DFT results

Task: estimate the MACE-MPA-0 (machine-learned potential) result for Ta₃VMo₂ (space group P4/mmm, No. 123).
Answer: volume of the unit cell 99.45 Å³, number of formula units Z 1 and volume per atom 16.58 Å³

Task: estimate the DFT-r2SCAN result for Mg2Hf2Zr (space group I4/mmm).
Answer: cell volume 223.4 Å³ and number of atoms in the cell 10

Task: estimate the PET-OMat-S+D3(BJ) (machine-learned potential) result for Sc₂YAlN₄ (space group P4/mmm, No. 123).
Answer: conventional cell volume (Z = 1) 92.31 Å³

Q: What does DFT (LDA) give for CoGeH3 (space group Cmcm)?
A: The volume of the unit cell is 160.4 Å³ and the number of atoms in the cell is 20.

Q: What does DFT-r2SCAN give for CaMgSn₂O₆ (space group R3, No. 146)?
A: The cell volume (hexagonal axes, Z = 3) is 367.2 Å³.

Task: estimate the DFT-r2SCAN result for ScMoB₄ (space group Pbam, No. 55).
Answer: unit-cell volume 236.6 Å³ and number of atoms in the cell 24

Task: estimate the MACE-MPA-0 (machine-learned potential) result for Ca₃ZnO₄ (space group P4̄3m, No. 215).
Answer: unit cell volume 133.6 Å³ and number of formula units Z 1

Q: What does DFT-r2SCAN give for Mo7Cr (space group R-3m)?
A: The unit cell volume (hexagonal axes, 48 atoms) is 733.9 Å³.

Q: What does DFT-r2SCAN give for Li2MgZrS4 (space group P2/m)?
A: The cell volume (8 atoms) is 143.8 Å³.

Q: What does DFT-PBEsol give for Si4GeC3 (space group P3m1)?
A: The unit cell volume (8 atoms) is 105.2 Å³ and the volume per atom is 13.15 Å³.

Q: What does DFT-r2SCAN give for Sr3Ni2(CN2)N2 (space group P-4m2)?
A: The unit cell volume is 159.8 Å³ and the number of formula units Z is 1.

Q: What does PET-OMat-S (machine-learned potential) give for MoSi (space group P2₁3, No. 198)?
A: The unit cell volume is 116.0 Å³, the number of atoms in the cell is 8 and the volume per atom is 14.49 Å³.